Formula & Space group & System & Method & Remark & Result \\
\hline
ScZrIn$_{2}$ & Cmmm & - & r2SCAN & - & average spin moment m$_{s}$ per Sc site including the moments it induces 0.59 Bohr magnetons; average spin moment m$_{s}$ per Zr site including the moments it induces 0.33 Bohr magnetons \\
Cs$_{2}$BaPuO$_{6}$ & Fm$\bar{3}$m & - & HSE06 & - & calculated E$_{g}$ 2.4 eV \\
CoAg$_{2}$Cu & Pmm2 & - & PBEsol+DMFT & - & largest screened d-shell local moment in the paramagnetic phase 1.713 Bohr magnetons; max. instantaneous d moment 1.883 Bohr magnetons \\
Ni$_{6}$RhPt$_{3}$ & P2$_{1}$/m & - & r2SCAN & - & formation energy per atom 0.0 eV/atom \\
Y$_{6}$SnBi$_{2}$Te$_{3}$ & C2/m & - & r2SCAN+rVV10 & - & distance between the nearest yttrium and tin atoms 3.01 angstrom; distance between the nearest yttrium and bismuth atoms 3.09 angstrom; distance between the nearest yttrium and tellurium atoms 3.12 angstrom \\
ThNiIn & P-62m & - & PBEsol + spin-orbit coupling & - & phonon energy at which the cumulative resistivity at 77 K reaches 50% of its total 9.0 meV \\
Na$_{2}$RuBr$_{6}$ & P2$_{1}$/c & - & r2SCAN+rVV10 & - & E(VB) − E(VB−1) in the spin channel of the valence-band maximum 0.00 eV \\
half-Heusler ZrRhSb(110) slab & - & - & r2SCAN+rVV10 & - & surface energy per unit area 1.9 J m⁻² \\
Sr$_{3}$Pt$_{2}$(10$\bar{1}$0) slab & R$\bar{3}$ & - & r2SCAN & - & work function Φ 2.7 eV \\
Tl3Ce2BiSe6 & C2/m & - & r2SCAN+rVV10 shifted to the HSE06 gap & - & long-wavelength refractive index 2.72; high-frequency dielectric constant ε$_{∞}$ 7.37; n(589 nm) 2.91; double refraction at long wavelengths 0.023; birefringence Δn at 589 nm 0.036; direct-transition absorption onset at α = 1 × 10⁴ cm⁻¹ 3.41 eV \\
Y$_{2}$InZrN$_{2}$ & P6$_{3}$/mmc & spin-orbit: if heavy & isotropic Eliashberg theory in r2SCAN & - & isotropic Eliashberg T$_{c}$ (r2SCAN, SOC-corrected where applicable) 0.0 K \\
La2Ir2Pt2P3 & I-4m2 & - & r2SCAN & - & La-site V$_{zz}$ 4.01 ×10²¹ V/m²; electric field gradient asymmetry η at the lanthanum nucleus 0.46; magnitude of the La quadrupole coupling constant 20.0 MHz; highest nuclear quadrupole resonance frequency of lanthanum 4.18 MHz \\
Cs2MgH4 & I4/mmm & - & r2SCAN & - & frequency of the lowest Γ-point optical mode (negative values denote imaginary frequencies) 61.43 cm⁻¹ \\
PtLi$_{8}$ & I4/mmm & - & r2SCAN & - & density of electronic states g(E) within roughly 0.2 eV on either side of the Fermi level 0.371 states/eV per atom \\
Y3InN & Pm-3m & - & r2SCAN+rVV10 & - & density of electronic states g(E) within roughly 0.4 eV on either side of the Fermi level 0.395 states/eV per atom \\
Ni$_{3}$Ir$_{2}$PtCu$_{9}$ & Cm & - & PET-OMat-S (machine-learned potential) & without LO-TO splitting & top zone-centre optical mode 261 cm⁻¹ \\
triclinic CaSi$_{2}$O$_{5}$ & - & C incorporated on the O sublattice (C$_\text{O}$), site multiplicity 2, Wyckoff letter i, coordinates 0.07, 0.2, 0.39 & r2SCAN with HSE06 band edges & further charges may be stable & emission FWHM at 300 K for hole capture in charge state -1 0.76 eV \\
FePt2Cu & P4/mmm & (001) surface, ending in half a plane of FeCu over 2 Pt & r2SCAN & - & work function Φ 4.1 eV \\
Hf$_{3}$Zr$_{3}$PtBi$_{2}$ & P$\bar{6}$2m & - & r2SCAN & - & worst-axis ρ$_{0λ}$ 88.3 ×10⁻¹⁶ Ω m² \\
Lu$_{3}$TeS$_{2}$ & P$\bar{3}$m1 & using the La$_{3}$TeS$_{2}$ cell parameters & HSE06 & - & calculated E$_{g}$ 0.0 eV \\
ZnAs & Pbca & - & r2SCAN & - & max. phonon frequency 261 cm⁻¹; average phonon frequency 151 cm⁻¹; Debye temperature from the mean phonon frequency 289 K; maximum phonon gap width Δω$_{max}$ 12 cm⁻¹; zero-point energy (ZPE) 28.0 meV/atom; heat capacity per unit mass at constant volume and 298 K 0.338 J/g·K \\
Ta$_{2}$Rh$_{9}$Cu & P4/mmm & - & r2SCAN & - & worst-axis ρ$_{0λ}$ 13.4 ×10⁻¹⁶ Ω m² \\
TaTiSn$_{2}$C$_{4}$ & P3m1 & - & PBEsol & - & frequency of the lowest Γ-point optical mode (negative values denote imaginary frequencies) 49.00 cm⁻¹ \\
Y$_{4}$Mg & I4/mmm & - & r2SCAN & - & shear modulus μ 24.1 GPa; Young's modulus (Y) 60.4 GPa; transverse contraction ratio 0.25; ρ 4.05 g/cc; incompressibility K 40.6 GPa; universal anisotropy factor A$_{U}$ 2.3 \\
CaMg$_{4}$V$_{3}$O$_{12}$ & Cc & - & r2SCAN+U & - & magnetization 0.051 T \\
wolframite-type MgMoO4 & P2/c & Gd on Mg's site & r2SCAN with HSE06 band edges & further charges may be stable; 4f levels left out & charge-state transition level (+1/0) under the CBM 0.77 eV \\
Ag2Sn3Br8 & C2/m & - & r2SCAN+rVV10 & - & energy above hull (E$_{hull}$) 51 meV/atom; cohesive energy E$_{c}$ 2.86 eV/atom; ρ 4.86 g/cc; DFT+SOC formation energy -0.649 eV/atom \\
Pb$_{7}$Bi$_{4}$Te$_{11}$Se$_{2}$ & P$\bar{1}$ & temperature: 600, bands: hse06, doping: 19 & r2SCAN's bands fitted to HSE06's (with spin-orbit coupling) & - & bandgap of the input band structure (HSE06 with spin-orbit coupling, negative if the bands overlap) 0.48 eV \\
Co$_{13}$Ni$_{2}$ & P$\bar{1}$ & - & r2SCAN & - & Ni-site V$_{zz}$ 0.46 ×10²¹ V/m²; electric field gradient asymmetry η at the nickel nucleus 0.65; magnitude of the Ni quadrupole coupling constant 1.82 MHz; highest nuclear quadrupole resonance frequency of nickel 0.973 MHz \\
Li$_{2}$AlVO$_{4}$ & P$\bar{1}$ & - & r2SCAN+U & - & energy above hull (E$_{hull}$) 19 meV/atom; ρ 3.79 g/cc \\
La$_{2}$Cu$_{2}$Sn & Cmmm & - & r2SCAN & - & worst-axis ρ$_{0λ}$ 23.7 ×10⁻¹⁶ Ω m² \\
ThNi$_{2}$Si$_{2}$(101) slab & I4/mmm & top layer Si, then Ni & r2SCAN & - & surface energy per unit area 1.8 J m⁻² \\